When Mn3Sb(PO4)6 [R3, #146] is calculated with HSE06, the calculated minimum direct band gap is 0.19 eV.
When Si2Te2I [P-1] is calculated with r2SCAN+rVV10, the energy per unit area required to peel a layer from the bulk is 12.0 meV Å⁻², the exfoliation energy per atom is 55 meV atom⁻¹ and the E_exf (lower-energy stacking) is 12.7 meV Å⁻².
When the β-AlGaO3/β-Al0.25In0.25Ga1.5O3 heterojunction, (−201) orientation, at the in-plane lattice constant of β-Ga2O3 is calculated with a dielectric-dependent hybrid+SOC, the conduction band offset E_c(β-Al0.25In0.25Ga1.5O3) − E_c(β-AlGaO3) is -0.700 eV, the calculated energy gap of β-AlGaO3 is 6.054 eV and the calculated energy gap of β-Al0.25In0.25Ga1.5O3 is 5.051 eV.
We ran r2SCAN+rVV10 on Hf(SO4)2·4H2O [Fddd] and found that its electron m* (∥ a) is 3.6 mₑ and its b-axis electron effective mass is 5.0 mₑ.
When Mg2Pd2CuZn5 [P4/mbm, #127] is calculated with r2SCAN, the E_f is -0.28 eV atom⁻¹.
When the (11-20) face of cesium hexafluoroaurate [R-3m, #166] (d_slab = 4.0 Å) is calculated with TM, the calculated direct band gap is 2.808 eV.
We ran r2SCAN+rVV10 on sodium orthoniobate [C2/c, #15] and found that its E_f is -2.47 eV atom⁻¹.
When the (11-1) surface of K2TlP7 [Cc] is calculated with r2SCAN+rVV10, the surface energy per unit area is 0.23 J m-2.
We ran r2SCAN on Cu2Au3Zn4 [Immm] and found that its plasma energy ħω_p is 7.44 eV, its RMS Fermi velocity is 10.1 ×10⁵ m/s, its electrical resistivity times electron MFP is 9.53 ×10⁻¹⁶ Ω m², its ω_p,min is 7.16 eV, its max. plasma freq. is 7.61 eV and its product of bulk resistivity and mean free path (ρ_0λ) along the optimal axis is 9.13 ×10⁻¹⁶ Ω m².
We ran r2SCAN on Co2Be [I4/mmm] and found that its largest site-resolved magnetic moment is 1.54 μ_B, its volume magnetization μ_0M is 1.14 T, its absolute value of the spin polarization at E_F is 35 % and its energy advantage of parallel spin alignment over the best alternative arrangement is 27 meV per magnetic atom.
When RhGeTe3 [R-3, #148] is calculated with r2SCAN+rVV10, the G-modulus is 20.1 GPa, the elastic modulus (E) is 51.1 GPa, the Poisson's ratio is 0.27, the mass density is 6.92 g/cm³, the inverse volume compressibility is 27.0 GPa and the A_U is 4.9.
We ran r2SCAN+SOC on CaGa2P2 [P63/mmc] (remark: The undoped crystal's own electrons and holes change the coefficient by 10 μV/K or more up to 10¹⁸ per cm³ at 600 K and up to 10¹⁹ at 900 K, and the second set's often at heavier doping and lower temperature too. Those values hang on the gap, and on giving electrons and holes the same relaxation time. r2SCAN usually makes a gap too narrow. HSE06 gives these bands a gap of 0.76 eV) and found that its Seebeck coefficient α at 300 K without doping is 153 μV K⁻¹ and its Seebeck coefficient α at 600 K without doping is 30 μV K⁻¹.
When Ca4Ni3V(P2O7)4 [P1, #1] is calculated with r2SCAN+U, the bulk elastic modulus is 81 GPa.
We ran rMS-RPBEl on a neutral nitrogen vacancy (next to 2 Hf and 4 Sc) in MgSc6HfN8 [C2/m, #12] (relative to the pure elements, supercell of 48 atoms) (remark: doubtful: it includes the strain energy of another functional's geometry) and found that its formation enthalpy is 3.41 eV.
We ran SCAN+rVV10 on CsKBrI [R3m] (-1% uniaxial strain along [0001]) and found that its cell volume per atom is 44.8 Å³/atom.
We ran MACE-MPA-0 (machine-learned potential) on Ba3TiO5 [P-43m, #215] and found that its longitudinal acoustic velocity (polycrystalline average) is 4.361 km s⁻¹, its aggregate shear-wave velocity V_S is 2.006 km s⁻¹ and its θ_D^el is 246.1 K.
We ran r2SCAN on scandium aluminate [R3c, #161] and found that its ε_∞ is 3.91, its lowest zone-center optical phonon frequency is 242 cm⁻¹ and its max. Gamma-point phonon frequency (incl. LO/TO splitting) is 802 cm⁻¹.
When α-Sr2Cu(BO3)2 is calculated with r2SCAN, the VBM offset between the two spin channels is 0.74 eV and the opposite-spin conduction band edge above the CBM is 2.50 eV.
When BaPdPtBi2 [P21/m, #11] is calculated with r2SCAN+rVV10, the plasma energy ħω_p is 3.86 eV, the RMS Fermi velocity is 5.67 ×10⁵ m/s, the electrical resistivity times electron MFP is 19.7 ×10⁻¹⁶ Ω m², the ω_p,min is 2.31 eV, the max. plasma freq. is 4.46 eV and the product of bulk resistivity and mean free path (ρ_0λ) along the optimal axis is 15.2 ×10⁻¹⁶ Ω m².
We ran r2SCAN on BaRhZn2In [P4/mmm, #123] and found that its d_NN(Rh–Zn) is 2.47 Å, its d_NN(Rh–In) is 2.53 Å and its d_NN(Ba–In) is 3.49 Å.
We ran r2SCAN on FeRuP [P4/nmm] and found that its absorptive part of the interband relative permittivity at 3 eV is 15 and its absorptive part of the interband relative permittivity at 5 eV is 7.9.
When ZrNiZn2 [Cmcm] is calculated with r2SCAN, the 4d-projected electron count per Zr site in the occupied bands is 3.5, the zirconium 4d band centre (filled states only, Fermi level at zero) is -2.20 eV, the 3d-projected electron count per Ni site in the occupied bands is 9.0, the nickel 3d band centre (filled states only, Fermi level at zero) is -2.08 eV, the 3d-projected electron count per Zn site in the occupied bands is 9.9 and the zinc 3d band centre (filled states only, Fermi level at zero) is -7.37 eV.
We ran r2SCAN on WFe2 [Fd-3m] and found that its 5d-projected electron count per W site in the occupied bands is 5.1, its tungsten 5d band centre (filled states only, Fermi level at zero) is -2.73 eV, its 3d-projected electron count per Fe site in the occupied bands is 6.7 and its iron 3d band centre (filled states only, Fermi level at zero) is -2.87 eV.
When Mg4ZnO5 [C2/m, #12] is calculated with r2SCAN, the electron Fröhlich parameter α_e is 1.70, the e⁻ polaron binding energy is 142 meV, the electron polaron effective mass is 0.49 mₑ, the dimensionless Fröhlich hole–phonon coupling constant is 3.90, the hole polaron stabilization energy is 338 meV and the effective longitudinal optical phonon frequency is 82 meV.